At the r²SCAN level, KNa2BN2 (space group I4/mmm) shows a unit cell volume (12 atoms) of 181.8 Å³.

At the SevenNet-0 (machine-learned potential) level, Pb$_{4}$SSe$_{3}$ (space group R$\bar{3}$m) shows a unit cell volume (hexagonal axes, 24 atoms) of 704.1 Å³.